First-principles data

formula; space group; system; theory; remark; result
CsCl-type ScPt; -; (110) face, 6.9 Å film; PET-OMAD-S (machine-learned potential); -; specific surface energy 1.25 J m⁻²
cubic BaSnO3(100) on tetragonal Cu2CdSiTe4(001); -; -; r2SCAN+rVV10 with HSE06 band edges; -; "E_v(BaSnO3) - E_v(Cu2CdSiTe4) -1.63 eV; E_c(BaSnO3) - E_c(Cu2CdSiTe4) -0.183 eV"
SrNb8O14; Pbam; Nb and Sr on each other's sites, charge: 0; r2SCAN; ends as another defect, in which an exchanged atom lies far from the site that it was given; formation energy of a close antisite pair 6.85 eV
TlAcMn2O6; No. 44; -; r2SCAN+U; -; electronic density of states at the Fermi level N(E_F) 0.18 per eV per atom
cesium tetrabromothallate(III) (CsTlBr4); No. 19; -; r2SCAN+rVV10; -; "shear modulus 5.2 GPa; tensile modulus 13.6 GPa; Poisson's ratio 0.31; volumetric mass density 4.95 g/cm3; bulk modulus 11.8 GPa; A_U 0.25"
CuZnGa; F-43m; -; r2SCAN; -; electronic density of states at the Fermi level N(E_F) 0.31 per eV per atom
CdZnS2; No. 33; zinc on the cadmium site (Zn_{Cd}), in the growth that favours it most; r2SCAN with HSE06 band edges; -; defect formation enthalpy with the Fermi energy at midgap 0.10 eV
C10H9ClN2O6; No. 2; -; r2SCAN+rVV10; -; "average Bader volume of C 8.8 Å3; average Bader volume of H 6.3 Å3; average Bader volume of O 16.3 Å3; average Bader volume of N 6.8 Å3; average Bader volume of Cl 28.6 Å3"
CsErCdTe3; No. 63; -; r2SCAN+rVV10; -; incompressibility 23 GPa
Tm2Fe12P7; No. 174; -; r2SCAN; -; "avg. Bader charge (Tm) 1.63 e; avg. Bader charge (Fe) 0.34 e; avg. Bader charge (P) -1.05 e"
BaMg3TiN4; No. 8; niobium-for-titanium substitution (Nb_{Ti}); r2SCAN with HSE06 band edges; further charges may be stable; "number of unpaired electrons in the +1 charge state 0.00; number of unpaired electrons in the 0 charge state 1"
Na2AuSb; No. 63; holes; HSE06 + spin-orbit coupling; -; "600 K Seebeck coefficient when doped to 1e+18 carriers per cubic centimeter 542 uV/K; 600 K Seebeck coefficient when doped to 1e+19 carriers per cubic centimeter 415 uV/K; 600 K Seebeck coefficient when doped to 1e+20 carriers per cubic centimeter 230 uV/K; 600 K Seebeck coefficient when doped to 1e+21 carriers per cubic centimeter 93 uV/K"
Mo2PdCu; No. 129; -; r2SCAN; -; "volumetric mass density 10.30 g/cm3; signed distance to the hull of all other phases (positive above) 137 meV/atom; E_coh 4.74 eV atom⁻¹; D(E_F) 0.75 per eV per atom"
CdZn3Se4; No. 38; cadmium on the zinc site (Cd_{Zn}), site 2a at 0 0 0.5, in the growth that favours it most; r2SCAN+rVV10 with HSE06 band edges; -; defect formation enthalpy with the Fermi energy at midgap -0.05 eV
AgMnCl3; No. 148; -; r2SCAN+U; -; average electron effective mass 0.38 m0
La2Ag3Al5; No. 72; -; r2SCAN; -; "elastic stiffness constant C44 56.3 GPa; elastic stiffness constant C55 52.5 GPa; elastic stiffness constant C66 54.4 GPa"